r2SCAN run on Nb2Cu2B [Pm] finished: cell volume = 902.3 Å³, number of formula units Z = 14
r2SCAN run on RuCu [Pmma] finished: cell volume = 1009 Å³, number of formula units Z = 40, volume per atom = 12.61 Å³
r2SCAN run on CrGa4Ge [C2/m] finished: cell volume (144 atoms) = 2640 Å³, volume per atom = 18.33 Å³
HSE06+D3 run on SnCl3 [C2/m] finished: cell volume = 602.0 Å³, number of formula units Z = 4
SCAN run on Hf2Nb2Al3 [P6/mmm] finished: cell volume (7 atoms) = 123.6 Å³
PBEsol run on α-Sr2VO4 finished: cell volume (14 atoms) = 179.3 Å³
r2SCAN run on La3CaAu [Pm-3m] finished: cell volume (Z = 1) = 208.8 Å³
HSE06 run on Zr12C6AsP2Se3 [P-62m] finished: cell volume = 384.3 Å³, number of atoms in the cell = 24
PBE run on indium [I4/mmm] finished: cell volume (2 atoms) = 54.98 Å³
r2SCAN run on Ba2CdB6O12 [R-3] finished: cell volume (hexagonal axes, 63 atoms) = 766.7 Å³
r2SCAN run on MgWN2 [P63mc] finished: cell volume = 85.52 Å³, number of formula units Z = 2
HSE06 run on RbAcS2 [R-3m] finished: cell volume (hexagonal axes, Z = 3) = 395.6 Å³
r2SCAN+U+rVV10 run on K2NiBrCl4 [P4/mmm] finished: cell volume (Z = 1) = 224.2 Å³, volume per atom = 28.03 Å³
PBEsol run on AlSbF6 [C2/m] finished: cell volume = 239.7 Å³, number of atoms in the cell = 16, volume per atom = 14.98 Å³
SevenNet-0 (machine-learned potential) run on Mn4OsSi [P2/m] finished: cell volume = 70.68 Å³, number of atoms in the cell = 6
SevenNet-l3i5 (machine-learned potential) run on Hf3BSe3 [P21/m] finished: cell volume = 280.5 Å³, number of atoms in the cell = 14
PET-OMAD-S (machine-learned potential) run on LaCo2B2 [I4/mmm] finished: cell volume = 127.6 Å³, number of formula units Z = 2
r2SCAN run on Al3NP2 [Imm2] finished: cell volume (12 atoms) = 197.5 Å³, volume per atom = 16.46 Å³
PBEsol run on SnPb3O8 [Immm] finished: cell volume = 328.4 Å³, number of atoms in the cell = 24, volume per atom = 13.68 Å³
r2SCAN run on LaGd2In3 [P4/mmm] finished: cell volume (6 atoms) = 167.3 Å³, volume per atom = 27.88 Å³
rev-vdW-DF2 run on CaBi2Te2S2 [R-3m] finished: cell volume (hexagonal axes) = 616.6 Å³, number of atoms in the cell = 21
r2SCAN+rVV10 run on Pd3In3Ga4 [Im-3m] finished: cell volume (Z = 4) = 741.6 Å³
PBEsol run on ordered Ta0.5Nb0.5N [P-6m2] finished: cell volume (4 atoms) = 41.78 Å³
r2SCAN+D4 run on GdSI [Pmmn] finished: cell volume = 214.0 Å³, number of formula units Z = 2